1. C₁₃H₁₀Cl₂N₂O [P1̄]: r²SCAN+rVV10 shifted to the HSE06 gap onset of direct absorption at 1 per μm 3.50 eV, calculated onset above band gap 0.04 eV, onset of direct absorption at 10 per μm 3.54 eV, direct absorption at 589 nm 0.00 per μm, efficiency of an ideal solar cell 0.5 μm thick by direct absorption 1.1 %
2. TbTmS₄ [Cm]: r²SCAN shifted to the HSE06 gap (remark: 4f levels left out) onset of direct absorption at 1 per μm 3.19 eV, calculated onset above band gap 0.37 eV, onset of direct absorption at 10 per μm 3.57 eV, direct absorption at 589 nm 0.00 per μm, efficiency of an ideal solar cell 0.5 μm thick by direct absorption 2.7 %
3. C12H16CaCl2N4O4 [C2/c]: r²SCAN+rVV10 shifted to the HSE06 gap onset of direct absorption at 1 per μm 4.88 eV, calculated onset above band gap 0.04 eV, onset of direct absorption at 10 per μm 5.00 eV, direct absorption at 589 nm 0.00 per μm, efficiency of an ideal solar cell 0.5 μm thick by direct absorption 0.0 %
4. C₂₂H₃₆N₂O₈S₂ [P1̄]: r²SCAN+rVV10 shifted to the HSE06 gap onset of direct absorption at 1 per μm 3.97 eV, calculated onset above band gap 0.00 eV, onset of direct absorption at 10 per μm 3.99 eV, direct absorption at 589 nm 0.00 per μm, efficiency of an ideal solar cell 0.5 μm thick by direct absorption 0.0 %